First-principles data

With HSE06+SOC, we obtain for conduction electrons in Y<sub>2</sub>MgTe<sub>4</sub> (C2/m, No. 12) a Seebeck coefficient at 600 K and a carrier concentration of 1e+18 cm⁻³ of -657 μV/K, a Seebeck coefficient at 600 K and a carrier concentration of 1e+19 cm⁻³ of -460 μV/K, a Seebeck coefficient at 600 K and a carrier concentration of 1e+20 cm⁻³ of -268 μV/K and a Seebeck coefficient at 600 K and a carrier concentration of 1e+21 cm⁻³ of -100 μV/K.
Calculations on holes in the valence band of Ca<sub>4</sub>Bi<sub>2</sub>O (I4/mmm, No. 139) with HSE06+SOC yield a Seebeck coefficient at 600 K and a carrier concentration of 1e+18 cm⁻³ of 475 μV/K, a Seebeck coefficient at 600 K and a carrier concentration of 1e+19 cm⁻³ of 281 μV/K and a Seebeck coefficient at 600 K and a carrier concentration of 1e+20 cm⁻³ of 115 μV/K.
Calculations on holes in the valence band of Sr<sub>2</sub>LaGaO<sub>5</sub> (Fmmm, No. 69) with HSE06+SOC yield a Seebeck coefficient at 600 K and a carrier concentration of 1e+18 cm⁻³ of 699 μV/K, a Seebeck coefficient at 600 K and a carrier concentration of 1e+19 cm⁻³ of 501 μV/K, a Seebeck coefficient at 600 K and a carrier concentration of 1e+20 cm⁻³ of 307 μV/K and a Seebeck coefficient at 600 K and a carrier concentration of 1e+21 cm⁻³ of 141 μV/K.
Calculations on conduction electrons in MgSiP<sub>2</sub> (Pna2<sub>1</sub>, No. 33) with HSE06+SOC yield a Seebeck coefficient at 600 K and a carrier concentration of 1e+18 cm⁻³ of -690 μV/K, a Seebeck coefficient at 600 K and a carrier concentration of 1e+19 cm⁻³ of -492 μV/K, a Seebeck coefficient at 600 K and a carrier concentration of 1e+20 cm⁻³ of -297 μV/K and a Seebeck coefficient at 600 K and a carrier concentration of 1e+21 cm⁻³ of -117 μV/K.
Calculations on electrons in K4PdP2S8 (P-1) with r2SCAN+SOC yield a Seebeck coefficient at 600 K and a carrier concentration of 1e+18 cm⁻³ of -696 μV/K, a Seebeck coefficient at 600 K and a carrier concentration of 1e+19 cm⁻³ of -498 μV/K, a Seebeck coefficient at 600 K and a carrier concentration of 1e+20 cm⁻³ of -299 μV/K and a Seebeck coefficient at 600 K and a carrier concentration of 1e+21 cm⁻³ of -94 μV/K.
With HSE06+SOC, we obtain for conduction electrons in MgCdTe<sub>2</sub> (P-4m2, No. 115) a Seebeck coefficient at 600 K and a carrier concentration of 1e+18 cm⁻³ of -345 μV/K, a Seebeck coefficient at 600 K and a carrier concentration of 1e+19 cm⁻³ of -163 μV/K and a Seebeck coefficient at 600 K and a carrier concentration of 1e+20 cm⁻³ of -56 μV/K.
Calculations on holes in the valence band of RbYTe<sub>2</sub> (P6<sub>3</sub>/mmc, No. 194) with HSE06+SOC yield a Seebeck coefficient at 600 K and a carrier concentration of 1e+18 cm⁻³ of 529 μV/K, a Seebeck coefficient at 600 K and a carrier concentration of 1e+19 cm⁻³ of 331 μV/K, a Seebeck coefficient at 600 K and a carrier concentration of 1e+20 cm⁻³ of 142 μV/K and a Seebeck coefficient at 600 K and a carrier concentration of 1e+21 cm⁻³ of 50 μV/K.
Calculations on conduction electrons in C<sub>2</sub>H<sub>3</sub>KS<sub>3</sub> (P2<sub>1</sub>/c, No. 14) with r2SCAN+SOC yield a Seebeck coefficient at 600 K and a carrier concentration of 1e+18 cm⁻³ of -748 μV/K, a Seebeck coefficient at 600 K and a carrier concentration of 1e+19 cm⁻³ of -550 μV/K, a Seebeck coefficient at 600 K and a carrier concentration of 1e+20 cm⁻³ of -351 μV/K and a Seebeck coefficient at 600 K and a carrier concentration of 1e+21 cm⁻³ of -149 μV/K.
Calculations on holes in the valence band of SiAs<sub>4</sub>Se<sub>8</sub> (F-43m, No. 216) with r2SCAN+SOC (remark: The undoped crystal's own electrons and holes change the coefficient by 10 μV/K or more up to 10¹⁸ per cm³ at 600 K and up to 10¹⁹ at 900 K, and the second set's often at heavier doping and lower temperature too. Those values, of which some even have their sign reversed, hang on the gap, and on giving electrons and holes the same relaxation time. r2SCAN usually makes a gap too narrow. HSE06 gives these bands a gap of 0.98 eV) yield a Seebeck coefficient at 600 K and a carrier concentration of 1e+18 cm⁻³ of 622 μV/K, a Seebeck coefficient at 600 K and a carrier concentration of 1e+19 cm⁻³ of 475 μV/K, a Seebeck coefficient at 600 K and a carrier concentration of 1e+20 cm⁻³ of 281 μV/K and a Seebeck coefficient at 600 K and a carrier concentration of 1e+21 cm⁻³ of 103 μV/K.
Calculations on holes in the valence band of BaH<sub>2</sub>SiP<sub>4</sub>O<sub>14</sub> (P-1, No. 2) with r2SCAN+SOC (remark: The holes are so heavy that they may hop rather than move in bands, which the calculation assumes) yield a Seebeck coefficient at 600 K and a carrier concentration of 1e+18 cm⁻³ of 804 μV/K, a Seebeck coefficient at 600 K and a carrier concentration of 1e+19 cm⁻³ of 606 μV/K, a Seebeck coefficient at 600 K and a carrier concentration of 1e+20 cm⁻³ of 407 μV/K and a Seebeck coefficient at 600 K and a carrier concentration of 1e+21 cm⁻³ of 207 μV/K.
With r2SCAN+SOC, we obtain for electrons in YBi(PO4)2 (I-4m2) a Seebeck coefficient at 600 K and a carrier concentration of 1e+18 cm⁻³ of -722 μV/K, a Seebeck coefficient at 600 K and a carrier concentration of 1e+19 cm⁻³ of -524 μV/K, a Seebeck coefficient at 600 K and a carrier concentration of 1e+20 cm⁻³ of -329 μV/K and a Seebeck coefficient at 600 K and a carrier concentration of 1e+21 cm⁻³ of -154 μV/K.
Calculations on holes in the valence band of CdPdF<sub>6</sub> (R-3, No. 148) with r2SCAN+SOC (remark: The holes are so heavy that they may hop rather than move in bands, which the calculation assumes) yield a Seebeck coefficient at 600 K and a carrier concentration of 1e+18 cm⁻³ of 829 μV/K, a Seebeck coefficient at 600 K and a carrier concentration of 1e+19 cm⁻³ of 631 μV/K, a Seebeck coefficient at 600 K and a carrier concentration of 1e+20 cm⁻³ of 432 μV/K and a Seebeck coefficient at 600 K and a carrier concentration of 1e+21 cm⁻³ of 233 μV/K.
With HSE06+SOC, we obtain for holes in the valence band of Ba<sub>4</sub>SbPO (I4mm, No. 107) a Seebeck coefficient at 600 K and a carrier concentration of 1e+18 cm⁻³ of 490 μV/K, a Seebeck coefficient at 600 K and a carrier concentration of 1e+19 cm⁻³ of 296 μV/K, a Seebeck coefficient at 600 K and a carrier concentration of 1e+20 cm⁻³ of 136 μV/K and a Seebeck coefficient at 600 K and a carrier concentration of 1e+21 cm⁻³ of 66 μV/K.
Calculations on holes in the valence band of TeS<sub>2</sub> (C2, No. 5) with HSE06+SOC yield a Seebeck coefficient at 600 K and a carrier concentration of 1e+18 cm⁻³ of 627 μV/K, a Seebeck coefficient at 600 K and a carrier concentration of 1e+19 cm⁻³ of 429 μV/K, a Seebeck coefficient at 600 K and a carrier concentration of 1e+20 cm⁻³ of 236 μV/K and a Seebeck coefficient at 600 K and a carrier concentration of 1e+21 cm⁻³ of 81 μV/K.
With r2SCAN+SOC, we obtain for holes in the valence band of Hf<sub>3</sub>SnO<sub>8</sub> (P2, No. 3) a Seebeck coefficient at 600 K and a carrier concentration of 1e+18 cm⁻³ of 836 μV/K, a Seebeck coefficient at 600 K and a carrier concentration of 1e+19 cm⁻³ of 637 μV/K, a Seebeck coefficient at 600 K and a carrier concentration of 1e+20 cm⁻³ of 440 μV/K and a Seebeck coefficient at 600 K and a carrier concentration of 1e+21 cm⁻³ of 248 μV/K.
With r2SCAN+SOC, we obtain for holes in the valence band of CsK<sub>2</sub>Sc(PO<sub>4</sub>)<sub>2</sub> (P-3m1, No. 164) a Seebeck coefficient at 600 K and a carrier concentration of 1e+18 cm⁻³ of 830 μV/K, a Seebeck coefficient at 600 K and a carrier concentration of 1e+19 cm⁻³ of 632 μV/K, a Seebeck coefficient at 600 K and a carrier concentration of 1e+20 cm⁻³ of 433 μV/K and a Seebeck coefficient at 600 K and a carrier concentration of 1e+21 cm⁻³ of 234 μV/K.
With HSE06+SOC, we obtain for holes in rhombohedral CsGeBr3 (R3m) a Seebeck coefficient at 600 K and a carrier concentration of 1e+18 cm⁻³ of 339 μV/K, a Seebeck coefficient at 600 K and a carrier concentration of 1e+19 cm⁻³ of 160 μV/K and a Seebeck coefficient at 600 K and a carrier concentration of 1e+20 cm⁻³ of 54 μV/K.
With HSE06+SOC, we obtain for electrons in NiRhAs (P4/nmm) a Seebeck coefficient at 600 K and a carrier concentration of 1e+18 cm⁻³ of -11 μV/K, a Seebeck coefficient at 600 K and a carrier concentration of 1e+19 cm⁻³ of -11 μV/K, a Seebeck coefficient at 600 K and a carrier concentration of 1e+20 cm⁻³ of -10 μV/K and a Seebeck coefficient at 600 K and a carrier concentration of 1e+21 cm⁻³ of -9 μV/K.
With HSE06+SOC, we obtain for conduction electrons in La<sub>3</sub>SbS<sub>6</sub> (Cmc2<sub>1</sub>, No. 36) a Seebeck coefficient at 600 K and a carrier concentration of 1e+18 cm⁻³ of -662 μV/K, a Seebeck coefficient at 600 K and a carrier concentration of 1e+19 cm⁻³ of -464 μV/K, a Seebeck coefficient at 600 K and a carrier concentration of 1e+20 cm⁻³ of -268 μV/K and a Seebeck coefficient at 600 K and a carrier concentration of 1e+21 cm⁻³ of -86 μV/K.
Calculations on electrons in BaTi(AsO4)2 (C2/m) with HSE06+SOC yield a Seebeck coefficient at 600 K and a carrier concentration of 1e+18 cm⁻³ of -658 μV/K, a Seebeck coefficient at 600 K and a carrier concentration of 1e+19 cm⁻³ of -460 μV/K, a Seebeck coefficient at 600 K and a carrier concentration of 1e+20 cm⁻³ of -263 μV/K and a Seebeck coefficient at 600 K and a carrier concentration of 1e+21 cm⁻³ of -83 μV/K.
Calculations on holes in the valence band of high-temperature clinoenstatite (MgSiO<sub>3</sub>) with r2SCAN+SOC yield a Seebeck coefficient at 600 K and a carrier concentration of 1e+18 cm⁻³ of 749 μV/K, a Seebeck coefficient at 600 K and a carrier concentration of 1e+19 cm⁻³ of 550 μV/K, a Seebeck coefficient at 600 K and a carrier concentration of 1e+20 cm⁻³ of 352 μV/K and a Seebeck coefficient at 600 K and a carrier concentration of 1e+21 cm⁻³ of 158 μV/K.
With r2SCAN+SOC, we obtain for holes in the valence band of BaSiTe<sub>3</sub> (P-1, No. 2) (remark: The undoped crystal's own electrons and holes change the coefficient by 10 μV/K or more up to 10¹⁸ per cm³ at 900 K, and the second set's often at heavier doping and lower temperature too. Those values hang on the gap, and on giving electrons and holes the same relaxation time. r2SCAN usually makes a gap too narrow. HSE06 gives these bands a gap of 1.43 eV) a Seebeck coefficient at 600 K and a carrier concentration of 1e+18 cm⁻³ of 630 μV/K, a Seebeck coefficient at 600 K and a carrier concentration of 1e+19 cm⁻³ of 433 μV/K, a Seebeck coefficient at 600 K and a carrier concentration of 1e+20 cm⁻³ of 244 μV/K and a Seebeck coefficient at 600 K and a carrier concentration of 1e+21 cm⁻³ of 82 μV/K.
Calculations on conduction electrons in Ta<sub>2</sub>O<sub>5</sub> (C2, No. 5) with HSE06+SOC yield a Seebeck coefficient at 600 K and a carrier concentration of 1e+18 cm⁻³ of -687 μV/K, a Seebeck coefficient at 600 K and a carrier concentration of 1e+19 cm⁻³ of -489 μV/K, a Seebeck coefficient at 600 K and a carrier concentration of 1e+20 cm⁻³ of -296 μV/K and a Seebeck coefficient at 600 K and a carrier concentration of 1e+21 cm⁻³ of -133 μV/K.
With r2SCAN+SOC, we obtain for holes in the valence band of Rb<sub>2</sub>(N<sub>3</sub>)I (P4/mbm, No. 127) a Seebeck coefficient at 600 K and a carrier concentration of 1e+18 cm⁻³ of 772 μV/K, a Seebeck coefficient at 600 K and a carrier concentration of 1e+19 cm⁻³ of 574 μV/K, a Seebeck coefficient at 600 K and a carrier concentration of 1e+20 cm⁻³ of 376 μV/K and a Seebeck coefficient at 600 K and a carrier concentration of 1e+21 cm⁻³ of 184 μV/K.
With r2SCAN+SOC, we obtain for electrons in Ti2O(PO4)2 (P-1) (remark: The electrons are so heavy that they may hop rather than move in bands, which the calculation assumes) a Seebeck coefficient at 600 K and a carrier concentration of 1e+18 cm⁻³ of -862 μV/K, a Seebeck coefficient at 600 K and a carrier concentration of 1e+19 cm⁻³ of -664 μV/K, a Seebeck coefficient at 600 K and a carrier concentration of 1e+20 cm⁻³ of -466 μV/K and a Seebeck coefficient at 600 K and a carrier concentration of 1e+21 cm⁻³ of -271 μV/K.
With HSE06+SOC, we obtain for conduction electrons in Rb<sub>5</sub>InPb<sub>8</sub> (R-3m, No. 166) a Seebeck coefficient at 600 K and a carrier concentration of 1e+18 cm⁻³ of -267 μV/K, a Seebeck coefficient at 600 K and a carrier concentration of 1e+19 cm⁻³ of -414 μV/K, a Seebeck coefficient at 600 K and a carrier concentration of 1e+20 cm⁻³ of -237 μV/K and a Seebeck coefficient at 600 K and a carrier concentration of 1e+21 cm⁻³ of -56 μV/K.
Calculations on electrons in Fe2VAl (Fm-3m) with r2SCAN+SOC (remark: The undoped crystal's own electrons and holes change the coefficient by 10 μV/K or more up to 10¹⁹ per cm³ at 300 K, up to 10²⁰ at 600 K and up to 10²⁰ at 900 K, and the second set's often at heavier doping and lower temperature too. Those values hang on the gap, and on giving electrons and holes the same relaxation time) yield a Seebeck coefficient at 600 K and a carrier concentration of 1e+18 cm⁻³ of -93 μV/K, a Seebeck coefficient at 600 K and a carrier concentration of 1e+19 cm⁻³ of -130 μV/K, a Seebeck coefficient at 600 K and a carrier concentration of 1e+20 cm⁻³ of -174 μV/K and a Seebeck coefficient at 600 K and a carrier concentration of 1e+21 cm⁻³ of -65 μV/K.
With HSE06+SOC, we obtain for holes in the valence band of orthorhombic BaH<sub>2</sub> a Seebeck coefficient at 600 K and a carrier concentration of 1e+18 cm⁻³ of 681 μV/K, a Seebeck coefficient at 600 K and a carrier concentration of 1e+19 cm⁻³ of 482 μV/K, a Seebeck coefficient at 600 K and a carrier concentration of 1e+20 cm⁻³ of 285 μV/K and a Seebeck coefficient at 600 K and a carrier concentration of 1e+21 cm⁻³ of 106 μV/K.
Calculations on conduction electrons in ZnSe (R3m, No. 160) with HSE06+SOC yield a Seebeck coefficient at 600 K and a carrier concentration of 1e+18 cm⁻³ of -331 μV/K, a Seebeck coefficient at 600 K and a carrier concentration of 1e+19 cm⁻³ of -150 μV/K and a Seebeck coefficient at 600 K and a carrier concentration of 1e+20 cm⁻³ of -47 μV/K.
Calculations on holes in the valence band of Cs<sub>2</sub>AgSbCl<sub>6</sub> double perovskite with HSE06+SOC yield a Seebeck coefficient at 600 K and a carrier concentration of 1e+18 cm⁻³ of 608 μV/K, a Seebeck coefficient at 600 K and a carrier concentration of 1e+19 cm⁻³ of 411 μV/K, a Seebeck coefficient at 600 K and a carrier concentration of 1e+20 cm⁻³ of 221 μV/K and a Seebeck coefficient at 600 K and a carrier concentration of 1e+21 cm⁻³ of 58 μV/K.
With r2SCAN+SOC, we obtain for holes in the valence band of AgGaGeSe<sub>4</sub> (I-4, No. 82) a Seebeck coefficient at 600 K and a carrier concentration of 1e+18 cm⁻³ of 791 μV/K, a Seebeck coefficient at 600 K and a carrier concentration of 1e+19 cm⁻³ of 593 μV/K, a Seebeck coefficient at 600 K and a carrier concentration of 1e+20 cm⁻³ of 394 μV/K and a Seebeck coefficient at 600 K and a carrier concentration of 1e+21 cm⁻³ of 194 μV/K.
Calculations on conduction electrons in NaAsS<sub>2</sub> (P2<sub>1</sub>/c, No. 14) with HSE06+SOC yield a Seebeck coefficient at 600 K and a carrier concentration of 1e+18 cm⁻³ of -563 μV/K, a Seebeck coefficient at 600 K and a carrier concentration of 1e+19 cm⁻³ of -366 μV/K, a Seebeck coefficient at 600 K and a carrier concentration of 1e+20 cm⁻³ of -184 μV/K and a Seebeck coefficient at 600 K and a carrier concentration of 1e+21 cm⁻³ of -58 μV/K.